Computed values

Crystal & Symmetry & Theory & Result \\
\hline
TiMo & Cmmm & optB88-vdW & unit cell volume 63.76 Å³; number of atoms in the cell 4 \\
L12 TaIr$_{3}$ & - & LDA & unit cell volume 57.37 Å³; number of atoms in the cell 4 \\
tetragonal VMo$_{5}$B$_{4}$ & P4/m, tetragonal & r2SCAN & cell volume 110.8 Å³; number of atoms in the cell 10 \\
CaIrGaAl & R3m & PBEsol & unit cell volume (hexagonal axes, 12 atoms) 245.3 Å³ \\